compound & symmetry & functional & result \\
\hline
tetragonal Tl$_3$In$_5$Se$_8$ & P422 & r²SCAN+rVV10 & magnetic moment 0.00 μB/formula unit \\
anti-Ruddlesden-Popper Ca$_4$Sb$_2$O & I4/mmm & BEEF-vdW & net magnetic moment 0.00 μB per formula unit \\